Simulation summary

In$_4$AuNi (P4/mmm, No. 123) by DFT (PBEsol) -> cell volume 126.6 Å³, number of atoms in the cell 6
SnBaCs$_2$Te$_4$ (I$\bar{4}$2m, No. 121) by r2SCAN+rVV10 -> cell volume V 679.8 Å³, number of atoms in the cell 16, volume per atom 42.49 Å³
Cu2CdSnS4 (P1) by MACE-MPA-0 (machine-learned potential) -> conventional cell volume (16 atoms) 351.4 Å³
Ga$_3$GdO$_6$ (C2/m, No. 12) by MS1 -> unit cell volume 252.8 Å³, number of formula units Z 2
MnCl3 (R-3) by DFT (LDA) -> unit-cell volume (hexagonal axes, 24 atoms) 483.8 Å³
BaY2SnOS (P4/nmm) by r2SCAN+rVV10 -> unit cell volume (12 atoms) 303.2 Å³
La5Mn2B6 (R-3m) by DFT (r2SCAN) -> unit cell volume (hexagonal axes) 695.8 Å³, number of atoms in the cell 39
orthorhombic MoSrO$_3$ by DFT (r2SCAN) -> cell volume V (20 atoms) 252.8 Å³
dolomite-type SrB2SnO6 (R-3) by DFT (r2SCAN) -> conventional cell volume (hexagonal axes) 359.0 Å³, number of atoms in the cell 30
Cu$_4$Zn$_5$ (I4/mmm, No. 139) by SevenNet-l3i5 (machine-learned potential) (remark: doubtful: it relaxed to a cell whose proportions differ from the given one's by over 8%) -> unit-cell volume 237.0 Å³, number of atoms in the cell 18
GdCsO$_2$ (R$\bar{3}$m, No. 166) by DFT (r2SCAN) -> volume of the conventional unit cell (hexagonal axes, 12 atoms) 229.6 Å³
AgTi$_2$ (I4/mmm, No. 139) by DFT (r2SCAN) -> volume of the unit cell 102.5 Å³, number of atoms in the cell 6, volume per atom 17.08 Å³
SnMg$_3$O (Pm$\bar{3}$m, No. 221) by DFT (LDA) -> conventional cell volume 80.70 Å³, number of formula units Z 1, volume per atom 16.14 Å³
Zn2SiO4 (I-42m) by DFT (r2SCAN) -> cell volume (14 atoms) 172.7 Å³, volume per atom 12.33 Å³
GaIrAg$_2$ (P4mm, No. 99) by DFT (r2SCAN) -> volume of the conventional unit cell (8 atoms) 126.0 Å³, volume per atom 15.75 Å³
Ba2BiCuSe4 (Cmc21) by r2SCAN+rVV10 -> cell volume (Z = 4) 931.5 Å³, volume per atom 29.11 Å³
cubic elpasolite InKCs$_2$Cl$_6$ by r2SCAN+rVV10 -> cell volume V (40 atoms) 1280 Å³
Ti2PtZn (P4mm) by DFT (PBE) -> unit-cell volume (Z = 1) 63.17 Å³
NaSH (P2$_1$/m, No. 11) by PBEsol+D3(BJ) -> volume of the conventional unit cell 93.15 Å³, number of atoms in the cell 6, volume per atom 15.53 Å³
GaIr$_2$Ta$_2$As (I$\bar{4}$2d, No. 122) by DFT (r2SCAN) -> cell volume 430.1 Å³, number of formula units Z 4
zinc-blende HgTe by r2SCANh -> unit-cell volume (8 atoms) 281.1 Å³
GaV$_4$S$_8$ (F$\bar{4}$3m, No. 216) by PET-OMat-S (machine-learned potential) -> conventional cell volume (Z = 4) 919.0 Å³
CeBa$_2$Li$_2$S$_5$ (C2/m, No. 12) by DFT (r2SCAN) -> cell volume V 493.4 Å³, number of atoms in the cell 20
LiSbSe2 (Pnma) by r2SCAN+rVV10 -> volume of the conventional unit cell 401.0 Å³, number of formula units Z 4, volume per atom 25.06 Å³